{"formula": "Au4 Ca2 Ga3 Sn1", "sg": "P-4m2, No. 115", "xc": "r2SCAN", "formation energy relative to the convex hull [meV atom⁻¹]": 16, "atomization energy per atom [eV per atom]": 3.54, "total DOS at the Fermi energy [per eV per atom]": 0.38, "γ_band [mJ/(mol K²)]": 8.9, "calculated density [g cm⁻³]": 9.36, "formation energy per atom including spin-orbit coupling [eV per atom]": -0.592}
{"formula": "Au2 K2 Pu1 Te4", "sg": "C2/m, No. 12", "xc": "r²SCAN+rVV10", "formation energy relative to the convex hull [meV atom⁻¹]": 26, "atomization energy per atom [eV per atom]": 3.46, "total DOS at the Fermi energy [per eV per atom]": 0.40, "γ_band [mJ/(mol K²)]": 8.55, "calculated density [g cm⁻³]": 7.37, "formation energy per atom including spin-orbit coupling [eV per atom]": -0.874}
{"formula": "Al1 Ca1 Ga1", "sg": "P6_3mc, No. 186", "xc": "r2SCAN", "formation energy relative to the convex hull [meV atom⁻¹]": 3, "atomization energy per atom [eV per atom]": 3.32, "total DOS at the Fermi energy [per eV per atom]": 0.11, "γ_band [mJ/(mol K²)]": 0.75, "calculated density [g cm⁻³]": 3.50}
{"formula": "Al2 Pt3 Rh1", "sg": "Pmc2_1, No. 26", "xc": "r2SCAN", "formation energy relative to the convex hull [meV atom⁻¹]": 10, "atomization energy per atom [eV per atom]": 5.81, "total DOS at the Fermi energy [per eV per atom]": 0.41, "γ_band [mJ/(mol K²)]": 5.82, "calculated density [g cm⁻³]": 14.35, "formation energy per atom including spin-orbit coupling [eV per atom]": -0.843}
{"formula": "Zr5Ti5Sn6", "sg": "Amm2", "xc": "r2SCAN", "formation energy relative to the convex hull [meV atom⁻¹]": 4, "atomization energy per atom [eV per atom]": 5.02, "total DOS at the Fermi energy [per eV per atom]": 0.60, "γ_band [mJ/(mol K²)]": 22.4, "calculated density [g cm⁻³]": 7.08, "formation energy per atom including spin-orbit coupling [eV per atom]": -0.556}
{"formula": "La5NiGe3", "sg": "P63/mcm", "xc": "r2SCAN", "formation energy relative to the convex hull [meV atom⁻¹]": 105, "atomization energy per atom [eV per atom]": 4.71, "total DOS at the Fermi energy [per eV per atom]": 0.77, "γ_band [mJ/(mol K²)]": 16.20, "calculated density [g cm⁻³]": 6.35}
{"formula": "Mg1 Sc6 Y1", "sg": "P-6m2, No. 187", "xc": "r2SCAN", "formation energy relative to the convex hull [meV atom⁻¹]": 88, "atomization energy per atom [eV per atom]": 3.69, "total DOS at the Fermi energy [per eV per atom]": 0.88, "γ_band [mJ/(mol K²)]": 16.56, "calculated density [g cm⁻³]": 3.08}
{"formula": "In8 La3 Pt3", "sg": "C2/m, No. 12", "xc": "r2SCAN", "formation energy relative to the convex hull [meV atom⁻¹]": 59, "atomization energy per atom [eV per atom]": 4.19, "total DOS at the Fermi energy [per eV per atom]": 0.40, "γ_band [mJ/(mol K²)]": 13.3, "calculated density [g cm⁻³]": 9.57, "formation energy per atom including spin-orbit coupling [eV per atom]": -0.747}
{"formula": "MgVRh", "sg": "I4/mmm", "xc": "r2SCAN", "formation energy relative to the convex hull [meV atom⁻¹]": 55, "atomization energy per atom [eV per atom]": 4.32, "total DOS at the Fermi energy [per eV per atom]": 0.41, "γ_band [mJ/(mol K²)]": 2.94, "calculated density [g cm⁻³]": 5.99}
{"formula": "Dy4Rh7Ge6", "sg": "Im-3m", "xc": "r2SCAN", "formation energy relative to the convex hull [meV atom⁻¹]": 0.0, "total DOS at the Fermi energy [per eV per atom]": 0.52, "γ_band [mJ/(mol K²)]": 20.7, "calculated density [g cm⁻³]": 10.34}
{"formula": "Ag1 Se4 Te1", "sg": "P2/c, No. 13", "xc": "r²SCAN+rVV10", "formation energy relative to the convex hull [meV atom⁻¹]": 119, "atomization energy per atom [eV per atom]": 2.68, "total DOS at the Fermi energy [per eV per atom]": 0.35, "γ_band [mJ/(mol K²)]": 4.92, "calculated density [g cm⁻³]": 5.65, "formation energy per atom including spin-orbit coupling [eV per atom]": 0.068}
{"formula": "C4 Hf3 Nb1", "sg": "R-3m, No. 166", "xc": "r2SCAN", "formation energy relative to the convex hull [meV atom⁻¹]": 5, "atomization energy per atom [eV per atom]": 7.98, "total DOS at the Fermi energy [per eV per atom]": 0.23, "γ_band [mJ/(mol K²)]": 4.32, "calculated density [g cm⁻³]": 11.56, "formation energy per atom including spin-orbit coupling [eV per atom]": -0.986}
{"formula": "YV2Fe5Co5", "sg": "Imm2", "xc": "r2SCAN", "formation energy relative to the convex hull [meV atom⁻¹]": 150, "atomization energy per atom [eV per atom]": 4.68, "total DOS at the Fermi energy [per eV per atom]": 0.84, "γ_band [mJ/(mol K²)]": 25.9, "calculated density [g cm⁻³]": 7.55}
{"formula": "Np3 O12 Rb2 Ru1", "sg": "R-3m, No. 166", "xc": "r2SCAN", "formation energy relative to the convex hull [meV atom⁻¹]": 55, "atomization energy per atom [eV per atom]": 5.62, "total DOS at the Fermi energy [per eV per atom]": 0.08, "γ_band [mJ/(mol K²)]": 3.6, "calculated density [g cm⁻³]": 6.25, "formation energy per atom including spin-orbit coupling [eV per atom]": -2.613}
{"formula": "NbPdCu", "sg": "P-6m2", "xc": "r2SCAN", "formation energy relative to the convex hull [meV atom⁻¹]": 52, "atomization energy per atom [eV per atom]": 4.98, "total DOS at the Fermi energy [per eV per atom]": 0.78, "γ_band [mJ/(mol K²)]": 5.52, "calculated density [g cm⁻³]": 9.90}
{"formula": "Ce1 F1 S2 Sr1", "sg": "P4/nmm, No. 129", "xc": "r2SCAN", "formation energy relative to the convex hull [meV atom⁻¹]": 91, "atomization energy per atom [eV per atom]": 5.42, "total DOS at the Fermi energy [per eV per atom]": 0.31, "γ_band [mJ/(mol K²)]": 3.65, "calculated density [g cm⁻³]": 4.38}